[r2SCAN+U] VRb₂F₆ (Immm, orthorhombic): mean combined spin moment of each V atom and the polarization it induces = 1 μB
[r2SCAN+U+rVV10] MoN₂F₄ (P-1, triclinic): energy above hull (E_hull) = 70 meV per atom, ρ = 3.03 g/cc
[r2SCAN] CsKFe4S6 (Amm2): ΔE to next VB (same spin) = 0.00 eV
[r2SCAN] Pb₂CN₂Cl₂ (C2/m, monoclinic): energy above hull (E_hull) = 0.0 meV per atom, energy of cohesion = 4.24 eV per atom, ρ = 5.79 g/cc, formation energy with SOC = -0.520 eV per atom
[r2SCAN+rVV10 with HSE06 band edges] wurtz-stannite Cu₂MgSiS₄ (010)/trigonal Ge₂Sb₂Te₅ (0001) heterostructure: valence-band edge of Cu₂MgSiS₄ above that of Ge₂Sb₂Te₅ = -1.29 eV, conduction-band edge of Cu₂MgSiS₄ above that of Ge₂Sb₂Te₅ = 1.49 eV
[r2SCAN] Pt₈Cr (I4/mmm, tetragonal): saturation magnetization = 0.20 T, spin polarisation at the Fermi level = 37 %
[r2SCAN] SrRuSn4 (I4/mcm): D(EF) with spin-orbit interaction = 0.33 per eV per atom
[r2SCAN with HSE06 band edges] 4H-SiC (0001) contacted by YIr (remark: this method failed its lab check): Schottky barrier to the conduction band = 1.40 eV, Schottky barrier to the valence band = 1.74 eV